Computed values

[DFT-PBE] Ni4GeSi (space group P-6m2): conventional cell volume (6 atoms) = 69.03 Å³
[DFT (r2SCAN)] cubic CsCdCl3 (space group Pm-3m): conventional cell volume = 145.5 Å³, number of formula units Z = 1
[r²SCAN+rVV10] MgCdZn2Te4 (space group #82): conventional cell volume = 494.7 Å³, number of formula units Z = 2
[DFT-PBEsol] Li2CdSrH6 (space group P4/mmm): conventional cell volume = 95.01 Å³, number of formula units Z = 1, volume per atom = 9.501 Å³
[hybrid DFT (HSE06)] BeSiP2 (space group Pna21): conventional cell volume (Z = 4) = 265.4 Å³
[r²SCAN+rVV10] Sr3Cu2O4I2 (space group #139): conventional cell volume (Z = 2) = 422.2 Å³
[MACE-MPA-0 (machine-learned potential)] TaNi3Al2 (space group #123): conventional cell volume (6 atoms) = 76.44 Å³
[r²SCAN+rVV10] ScTe2 (space group #164): conventional cell volume = 90.63 Å³, number of formula units Z = 1
[DFT (r2SCAN)] Mg2SbBO6 (space group #62): conventional cell volume (40 atoms) = 396.0 Å³
[MS1] Ba3In2O6 (space group #139): conventional cell volume = 387.7 Å³, number of atoms in the cell = 22
[DFT-PBEsol] Pr2S2Te (space group #139): conventional cell volume = 266.8 Å³, number of formula units Z = 2
[WC] zinc blende boron phosphide: conventional cell volume = 94.57 Å³, number of formula units Z = 4, volume per atom = 11.82 Å³
[DFT (r2SCAN)] Ca5Zr3F22 (space group #18): conventional cell volume (Z = 2) = 730.2 Å³, volume per atom = 12.17 Å³
[hybrid DFT (HSE06)] Ta2TiCo9 (space group #164): conventional cell volume (12 atoms) = 136.3 Å³
[DFT-PBEsol] CuAu-I ordered InGaAs2 (space group P-4m2): conventional cell volume = 101.6 Å³, number of formula units Z = 1
[DFT (r2SCAN)] MgZnCd2O4 (space group #38): conventional cell volume = 234.5 Å³, number of formula units Z = 2
[DFT-PBEsol] FeCoB (space group Fmmm): conventional cell volume (Z = 8) = 206.4 Å³
[DFT (r2SCAN)] GaIn4As3Sb2 (space group #160): conventional cell volume (hexagonal axes) = 896.7 Å³, number of formula units Z = 3
[DFT (r2SCAN)] CoNi3Ge4 (space group #6): conventional cell volume = 105.2 Å³, number of formula units Z = 1, volume per atom = 13.15 Å³
[DFT (r2SCAN)] Ga2S3 (gallium sesquisulfide) (space group #44): conventional cell volume = 219.5 Å³, number of formula units Z = 2
[hybrid DFT (HSE06)] SrMgIrGa (space group #160): conventional cell volume (hexagonal axes) = 285.0 Å³, number of formula units Z = 3
[DFT (r2SCAN)] Ca3Pd2C12 (space group #191): conventional cell volume = 209.9 Å³, number of formula units Z = 1
[DFT (r2SCAN)] MoP (molybdenum phosphide) (space group #62): conventional cell volume (Z = 4) = 116.2 Å³
[r²SCAN+rVV10] TiMo2TaS8 (space group #25): conventional cell volume = 224.8 Å³, number of atoms in the cell = 12
[DFT (r2SCAN)] NaBa2ZrN3 (space group #129): conventional cell volume (Z = 2) = 265.2 Å³
[r²SCAN+U+rVV10] Fr2VCl5F (space group I4mm): conventional cell volume = 533.7 Å³, number of formula units Z = 2
[DFT (LDA)] SiSe2 (space group P21/c): conventional cell volume = 296.7 Å³, number of atoms in the cell = 12, volume per atom = 24.72 Å³
[AM05] calcite-type cadmium carbonate: conventional cell volume (hexagonal axes, 30 atoms) = 346.8 Å³, volume per atom = 11.56 Å³
[DFT (r2SCAN)] Y2Ir2In (space group #65): conventional cell volume = 224.9 Å³, number of atoms in the cell = 10, volume per atom = 22.49 Å³
[MACE-MPA-0 (machine-learned potential)] Fe3GaN (space group #221): conventional cell volume (5 atoms) = 53.06 Å³, volume per atom = 10.61 Å³
[HSE12s] Cu2HgGeS3Te (space group #8): conventional cell volume (16 atoms) = 356.1 Å³
[DFT (r2SCAN)] MgTi5 (space group P-6m2): conventional cell volume = 108.1 Å³, number of formula units Z = 1